[DFT-r2SCAN] Ag₃SF (space group R3): calculated band gap Eg = 0.7 eV